DFT results

r2SCAN gives LuZnSn2 [P4/nmm] a reflectance (450 nm) of 61 %, a reflectance (550 nm) of 58 %, a reflectance (633 nm) of 55 % and a reflectance (650 nm) of 55 %.
r2SCAN gives In4GaSn [P4/mmm] a reflectance (450 nm) of 89 %, a reflectance (550 nm) of 87 %, a reflectance (633 nm) of 85 % and a reflectance (650 nm) of 87 %.
r2SCAN gives tetragonal LaMoMnSi2 [I-4m2] a reflectance (450 nm) of 49 %, a reflectance (550 nm) of 49 %, a reflectance (633 nm) of 52 % and a reflectance (650 nm) of 52 %.
r2SCAN predicts that SrLa2Ru [R3m] has a reflectance (450 nm) of 51 %, a reflectance (550 nm) of 51 %, a reflectance (633 nm) of 51 % and a reflectance (650 nm) of 51 %.